DFT results

Task: estimate the HSE06@PBE result for β-Si3N4 (P63/m) (-0.5% biaxial strain in the (0001) plane).
Answer: calculated bandgap 5.70 eV
Experimentally, unstrained Si3N4 (amorphous) has a band gap of 5.0 eV (stoichiometric).

Q: What does DFT-LDA give for HfNbC2 (R-3m) (on the lattice of HfZrC2)?
A: The calculated bandgap is 0.00 eV.

Task: estimate the GGA-PBEsol result for tetragonal RuWN (P4/nmm) (with the lattice vectors of TaRuN).
Answer: calculated bandgap 0.00 eV

Task: estimate the GW (G0W0@r2SCAN) result for tetragonal InK<sub>4</sub>Br<sub>5</sub> (I4/m) (start: r²SCAN).
Answer: calculated bandgap 5.07 eV